First-principles data

AuPtPdHf (space group F222, No. 22) | vdW-DF2 | D(E) averaged from about 0.4 eV below to about 0.4 eV above E_F 0.362 states/eV per atom | excess enthalpy over a mechanical mixture of I4/mmm HfPd2Au and I4/mmm HfPt2Au -11.02 meV atom⁻¹
Cs2GeCl2I2 (space group I4/mmm, No. 139) | DFT (LDA) | effective mass of electrons 0.28 m₀
Rb3Al2GaBi3H3 (space group R3), +1% uniaxial strain along [1-100] | GW (G0W0 from r2SCAN) | calculated smallest direct gap 0.968 eV
Nb2CoBaO8 (space group P-1, No. 2), 300 K | r2SCAN+U | median speed of heat-carrying phonons along the highest-κ direction 1.7 km s⁻¹ | median phonon lifetime (heat-carrying modes, κ_max direction) 1.6 ps
Fe11Si5 (space group Pm-3m, No. 221) | PBEsol+DMFT | maximum dynamically screened moment of a d shell in the paramagnetic state 2.370 μ_B | largest instantaneous d-shell magnetic moment 2.626 μ_B
NbAlO4 (space group I41md, No. 109) | MACE-MPA-0 (machine-learned potential) | formation energy -2.88 eV per atom
Co2La7SrLiO16 (space group P1, No. 1) | r2SCAN+U | formation energy -3.06 eV per atom
Ru2ThP2 (space group Pnma, No. 62) | DFT-r2SCAN | P 3p electron count per atom (filled states) 3.3 | phosphorus 3p band centre (filled states only, valence band top at zero) -5.00 eV